First-principles data

A tantalum vacancy (V(Ta)) in titanite-type AlCaO5Ta was studied in DD-RSH-CAM, where its transition level (3-/5-) above E_v equals 4.58 eV and its transition level (3-/5-) below E_c equals 2.69 eV.
Within HSE, a hydrogen interstitial defect (H(i)) in CaGa2Se4 (Fddd) is found to have a transition level (+/-) above E_v of 1.92 eV and a transition level (+/-) below E_c of 1.11 eV.
A barium vacancy (V(Ba)) in AgAsBa (P63/mmc) was studied in HSE, where its acceptor level (0/-) above E_v equals 0.00 eV, its acceptor level (0/-) below E_c equals 0.69 eV, its double acceptor level (-/2-) above E_v equals 0.02 eV and its double acceptor level (-/2-) below E_c equals 0.67 eV.
Within HSE, a zinc-on-copper substitution (Zn(Cu)) in Cu3PS4 (Pmn21) (2a (0, 0.15, 0)) is found to have a donor level (+/0) above E_v of 1.90 eV, a donor level (+/0) below E_c of 0.34 eV, an acceptor level (0/-) above E_v of 1.90 eV and an acceptor level (0/-) below E_c of 0.34 eV.
A gold-on-silicon substitution (Au(Si)) in beta-N4Si3 was studied in HSE, where its donor level (+/0) above E_v equals 0.38 eV, its donor level (+/0) below E_c equals 5.39 eV, its acceptor level (0/-) above E_v equals 1.30 eV, its acceptor level (0/-) below E_c equals 4.47 eV, its double acceptor level (-/2-) above E_v equals 2.40 eV and its double acceptor level (-/2-) below E_c equals 3.37 eV.
Within HSE, a calcium vacancy (V(Ca)) in BaCa2MgO8Si2 (P-3) is found to have a transition level (2+/0) above E_v of 0.27 eV, a transition level (2+/0) below E_c of 6.67 eV, an acceptor level (0/-) above E_v of 1.22 eV, an acceptor level (0/-) below E_c of 5.72 eV, a double acceptor level (-/2-) above E_v of 1.35 eV and a double acceptor level (-/2-) below E_c of 5.58 eV.
A cobalt-on-magnesium substitution (Co(Mg)) in Al2MgSe4 (R-3m) was studied in r2SCAN+rVV10 with HSE06 band edges, where its donor level (+/0) above E_v equals 0.64 eV, its donor level (+/0) below E_c equals 1.44 eV, its acceptor level (0/-) above E_v equals 1.95 eV and its acceptor level (0/-) below E_c equals 0.13 eV.
Interstitial H in BaTi2O5 (Pnma) was studied in DD-RSH-CAM, where its donor level (+/0) above E_v equals 4.11 eV.
O vacancy in KNaNdTaO5 (P4/nmm) (site 8j at 0.02 0.02 0.67) was studied in HSE (remark: further charges may be stable; 4f levels left out), where its transition level (2+/0) above E_v equals 3.91 eV and its transition level (2+/0) below E_c equals 1.06 eV.
Within r2SCAN+rVV10 with HSE06 band edges, Se vacancy in Ba2BiInSe5 (Cmc21) (site 4a at 0 0.5 0.91) (remark: further charges may be stable) is found to have a transition level (2+/0) above E_v of 0.83 eV and a transition level (2+/0) below E_c of 0.95 eV.
Within r2SCAN with HSE06 band edges, interstitial fluorine (F(i)) in F5LiTi (C2/c) is found to have a donor level (+/0) above E_v of 1.77 eV, a donor level (+/0) below E_c of 4.60 eV, an acceptor level (0/-) above E_v of 2.04 eV and an acceptor level (0/-) below E_c of 4.34 eV.
A thulium-on-rubidium antisite defect (Tm(Rb)) in O2RbTm (R-3m) was studied in r2SCAN with HSE06 band edges (remark: further charges may be stable; 4f levels left out), where its double donor level (2+/+) above E_v equals 4.25 eV and its double donor level (2+/+) below E_c equals 0.91 eV.